{"formula": "GaSrZn₂", "sg": "R-3m, no. 166", "xc": "r2SCAN meta-GGA", "transverse wave speed cT in a polycrystalline solid [km/s]": 2.109, "Debye temperature from elastic wave velocities [K]": 247.4}
{"formula": "AgCuSnTe₄Zn", "sg": "Aem2, no. 39", "xc": "PET-OMAD-S (machine-learned potential)", "transverse wave speed cT in a polycrystalline solid [km/s]": 1.572, "Debye temperature from elastic wave velocities [K]": 170.0}
{"formula": "Ag₂BiBr₃Cl₃Na", "sg": "P1, no. 1", "xc": "PET-OMat-S (machine-learned potential)", "transverse wave speed cT in a polycrystalline solid [km/s]": 1.116, "Debye temperature from elastic wave velocities [K]": 120.7}
{"formula": "NiO₆RuSr", "sg": "P312, no. 149", "xc": "DFT (PBEsol)", "transverse wave speed cT in a polycrystalline solid [km/s]": 2.469, "Debye temperature from elastic wave velocities [K]": 354.2}
{"formula": "AlCo₃Ga₂", "sg": "P-3m1, no. 164", "xc": "PET-OMAD-S (machine-learned potential)", "transverse wave speed cT in a polycrystalline solid [km/s]": 3.068, "Debye temperature from elastic wave velocities [K]": 454.3}
{"formula": "Be2Mg2STe3", "sg": "Pmm2", "xc": "BLYP+D4", "transverse wave speed cT in a polycrystalline solid [km/s]": 2.374, "Debye temperature from elastic wave velocities [K]": 271.9}
{"formula": "Be₂Cd₂HgS₆Zn", "sg": "Cm, no. 8", "xc": "PET-OMAD-S (machine-learned potential)", "transverse wave speed cT in a polycrystalline solid [km/s]": 2.251, "Debye temperature from elastic wave velocities [K]": 276.5}
{"formula": "PSeU", "sg": "P4/nmm, no. 129", "xc": "DFT (PBEsol)", "transverse wave speed cT in a polycrystalline solid [km/s]": 2.190, "Debye temperature from elastic wave velocities [K]": 269.5}
{"formula": "Al₆MnPb₂", "sg": "P-62m, no. 189", "xc": "DFT (PBEsol)", "transverse wave speed cT in a polycrystalline solid [km/s]": 1.949, "Debye temperature from elastic wave velocities [K]": 243.4}
{"formula": "As₂Ca₃PS₃Y₃", "sg": "Cm, no. 8", "xc": "r2SCAN meta-GGA", "transverse wave speed cT in a polycrystalline solid [km/s]": 3.529, "Debye temperature from elastic wave velocities [K]": 403.0}
{"formula": "FH₂Na₃", "sg": "Immm, no. 71", "xc": "HSE06 hybrid DFT", "transverse wave speed cT in a polycrystalline solid [km/s]": 3.556, "Debye temperature from elastic wave velocities [K]": 492.7}
{"formula": "AsBiNb₂Sc₂", "sg": "Cmcm, no. 63", "xc": "SevenNet-l3i5 (machine-learned potential)", "transverse wave speed cT in a polycrystalline solid [km/s]": 1.796, "Debye temperature from elastic wave velocities [K]": 219.0}
{"formula": "Al₆Ga₃HfZr₂", "sg": "Fmmm, no. 69", "xc": "MACE-MPA-0 (machine-learned potential)", "transverse wave speed cT in a polycrystalline solid [km/s]": 3.653, "Debye temperature from elastic wave velocities [K]": 465.5}
{"formula": "Lu₂Ni₂O₇", "sg": "Fd-3m, no. 227", "xc": "HSE06 hybrid DFT", "transverse wave speed cT in a polycrystalline solid [km/s]": 3.956, "Debye temperature from elastic wave velocities [K]": 601.3}
{"formula": "O₄PtSn", "sg": "P2/m, no. 10", "xc": "r2SCAN meta-GGA", "transverse wave speed cT in a polycrystalline solid [km/s]": 3.219, "Debye temperature from elastic wave velocities [K]": 473.8}
{"formula": "AgCu", "sg": "Pmmn, no. 59", "xc": "DFT-LDA", "transverse wave speed cT in a polycrystalline solid [km/s]": 1.874, "Debye temperature from elastic wave velocities [K]": 263.7}